SiSSe (space group C2/m) (-4.5% biaxial strain in the (001) plane) was studied in vdW-DF3-opt1 (remark: doubtful: it relaxed to a cell whose proportions differ from the given one's by over 8%), where its volume per atom equals 23.5 Å^3/atom.